DFT results

formula & space group & system & theory & result \\
\hline
monoclinic Cs$_2$H$_4$TeO$_6$ & No. 15 & - & r²SCAN+SOC & valence-band spin-splitting energy 0.00 meV; linear-in-k valence-band spin-splitting parameter 0.00 eV Å; SOC-induced conduction-band spin splitting 0.00 meV; spin-splitting coefficient α for conduction electrons 0.00 eV Å \\
rhombohedral SrBaTeSe & No. 160 & temp. 600 K & r²SCAN+rVV10 & Λ$_{median}$ of heat-carrying phonons 13 nm; v$_{median}$ of heat-carrying phonons 1.8 km s⁻¹; median lifetime of heat-carrying phonons 6.5 ps \\